Computed values

- A15 AuZr3 [Pm-3n], (111) biaxial strain, ε = -1.5%: r2SCAN near-Fermi-level density of states (DOS, window half-width ≈ 0.2 eV) 0.960 states/eV per atom, mean in-plane stress (negative in compression) -2.730 GPa
- GeLaRu [P4/nmm]: r2SCAN near-Fermi-level density of states (DOS, window half-width ≈ 0.2 eV) 0.775 states/eV per atom
- Fe2NiB2 [P4/mbm]: HISS near-Fermi-level density of states (DOS, window half-width ≈ 0.2 eV) 0.218 states/eV per atom, spin polarisation near the Fermi level -30.09 %, largest local magnetic moment (spin contribution) 2.763 μB
- C3Si5 [P-4m2], with the lattice vectors of Ge5C3: GFN1-xTB (tight binding) near-Fermi-level density of states (DOS, window half-width ≈ 0.2 eV) 0.449 states/eV per atom